First-principles data

With LDA+U, we obtain for Cu₃UO₄ (I4/mmm) (remark: doubtful) a D(E) averaged from about 0.2 eV below to about 0.2 eV above EF of 0.077 states/eV per atom and a spin polarization near the Fermi level of 8.98 %.
Calculations on the Baᵢ defect in Ba₂Zr₇O₁₆ (R-3) with r2SCAN with HSE06 band edges (remark: further charges may be stable) yield a zero-phonon line energy E_ZPL for capture of a hole by the defect with charge +1 of 4.12 eV, a relaxation energy E_rel (hole capture, initial charge +1) of 0.86 eV, a mean energy of the phonons coupled to hole capture by a centre of charge +1 of 66 meV, a S (Huang–Rhys, lower bound) for h⁺ capture at q = +1 of 13.0, a classical hole capture barrier from the configuration coordinate diagram (initial charge +1) of 3.10 eV and a free-to-bound emission peak (radiative hole capture, initial q = +1) of 3.26 eV.
Calculations on LuCoIrGe2 (I-4m2) (on the lattice of LaCoIrGe2) with r2SCAN-L yield a D(E) averaged from about 0.2 eV below to about 0.2 eV above EF of 0.475 states/eV per atom.
Calculations on Fr₂WF₆ (I4/mmm) with r2SCAN+U yield a number of 5d electrons per tungsten atom in filled states of 3.3, a DOS-weighted average of E − E_VBM over occupied W 5d states of -3.99 eV, a number of 2p electrons per fluorine atom in filled states of 5.6 and a DOS-weighted average of E − E_VBM over occupied F 2p states of -4.81 eV.
Calculations on HfTaC₂ (R-3m) (compare: mixture) with RPBE yield an Eg (RPBE) of 0.00 eV.
With MGGAC, we obtain for In₈P₇As (Fmm2) a calculated smallest direct gap of 1.657 eV.
With r2SCAN with spin–orbit coupling, we obtain for electrons in BaGeTeO6 (P-6c2) a Seebeck coefficient α for a doping density of 1e+18/cm³ at 900 K of -556 μV/K, a Seebeck coefficient α for a doping density of 1e+19/cm³ at 900 K of -359 μV/K and a Seebeck coefficient α for a doping density of 1e+20/cm³ at 900 K of -175 μV/K.
Calculations on La₂BeO₄ (P2₁/c) with HSEsol yield a high-frequency dielectric constant of 4.29, a frequency of the softest optical mode at the Brillouin-zone center of 69 1/cm, an ω_max(Γ) with LO–TO splitting of 894 1/cm and an average frequency of the IR-active modes of 151 1/cm.
With r2SCAN+rVV10, we obtain for C₁₃H₁₁ClN₂OPt (P-1) a number of 2p electrons per carbon atom in filled states of 2.7, a DOS-weighted average of E − E_VBM over occupied C 2p states of -5.52 eV, a number of 2p electrons per oxygen atom in filled states of 4.7, a DOS-weighted average of E − E_VBM over occupied O 2p states of -4.42 eV, a number of 3p electrons per chlorine atom in filled states of 5.5 and a DOS-weighted average of E − E_VBM over occupied Cl 3p states of -2.68 eV.
With r2SCAN+rVV10, we obtain for Ca(NH₃)(H₅BN)₂ (P2₁/c) a stiffness matrix element C44 of 5.6 GPa, a stiffness matrix element C55 of 7.8 GPa, a stiffness matrix element C66 of 8.6 GPa, a stiffness matrix element C15 of 0.2 GPa, a stiffness matrix element C25 of 1.7 GPa and a stiffness matrix element C35 of 0.3 GPa.
With HSE06, we obtain for ZrTiPd₂Cu₂In₂ (P-4m2) a lowest optical phonon frequency at Γ (imaginary shown as negative) of 40.18 1/cm.
Calculations on trivanadium heptaoxide (V₃O₇) (C2/c) with r2SCAN+U yield a cell volume per atom of 12.2 A^3/atom.
Calculations on wolframite-type gallium orthotantalate (P2/c) (-1% [100] uniaxial strain) with r2SCAN (remark: without LO-TO splitting) yield a highest phonon wavenumber at q = 0 (without LO–TO splitting) of 846 1/cm.
Calculations on K₂CaCdSb₂ (P-4m2) with HLE17 yield a calculated band gap of 1.20 eV.
Calculations on trigonal SiO₂(01-11) on top of InBr(010) with r2SCAN+rVV10 yield a minimum atom–atom distance between film and substrate of 2.08 Å.
With RPA+ on HSE06's orbitals, we obtain for H diffusing interstitially in zincblende gallium monophosphide (+1 charge state) a 3D migration barrier of 0.82 eV.
With HSE06, we obtain for Cr₄BC (P4/nbm) (periodic 1/1 multilayer) an E_form of 0.53 eV per atom.
Calculations on the (100) surface of NaBaHfSbO6 (F-43m) with r2SCAN (remark: may be polar) yield a specific surface energy of 1.29 J m-2.
With r2SCAN, we obtain for YSc₂Cu (Pnma) a Vzz at the Y nucleus of -4.55 ×10²¹ V/m², an Y-site field-gradient asymmetry parameter of 0.45, a Vzz at the Sc nucleus of 1.92 ×10²¹ V/m², a Sc-site field-gradient asymmetry parameter of 0.43, a magnitude of CQ(Sc) of 10.2 MHz and a highest Sc NQR frequency of 2.14 MHz.
Calculations on LiSb₃O₄Cl₂ (Amm2) ((100) biaxial strain, ε = +2%) with HSE06 yield a lowest optical phonon frequency at Γ (imaginary shown as negative) of 57.87 1/cm.
With HISS, we obtain for Ni₈Cd (I4/mmm) (remark: doubtful: the cell isn't fully relaxed) a D(E) averaged from about 0.2 eV below to about 0.2 eV above EF of 0.240 states/eV per atom, a spin polarization near the Fermi level of -10.13 % and a maximum local spin moment of 1.012 μB.
Calculations on TaS₂/WS₂ monolayer with r2SCAN+rVV10 yield an unrelaxed interfacial cleavage energy of 0.299 J m-2, an interfacial separation d_int of 3.311 Å, a work function Φ of the contact of 6.138 eV and a shift of the vacuum level caused by the 2D overlayer of -0.330 eV.
Calculations on Mg2Zn2S3Se (Pm) (-1.6% uniaxial strain along [010]) with r2SCAN yield a longest Se–X distance (X = first-shell neighbor) of 2.554 Å and a mean transverse strain ε_trans of 0.490 %.
With HSE06+BSE, we obtain for hexagonal La2O3 (P-3m1) (+3% shear strain between [1-100] and [0001]) (remark: doubtful) a binding energy of the lowest Q = 0 exciton of 0.480 eV and a n_BSE(589 nm) of 2.204. In the lab, unstrained La2O3 (P-3m1) shows a refractive index of 2.03 (at 589 nm).